Computed values

| Formula | Symmetry | Method | Remark | Result |
|---|---|---|---|---|
| HfRh₃Sc₂ | P4/mmm | DFT-r2SCAN | - | enthalpy of formation -1.02 eV atom⁻¹ |
| a-HfSiO₄ with a Ni₃Co metal gate | - | r2SCAN with HSE06 band edges | a learned potential made the glass; doubtful | Φ_Bp 4.275 eV |
| tetragonal BMn₂ | - | DFT-r2SCAN | - | rigidity modulus 175 GPa; Young modulus 414 GPa |
| PbSn₃Te₄ | Cmmm | MACE-MPA-0 (machine-learned potential) | - | atomic volume 33.4 Å^3/atom |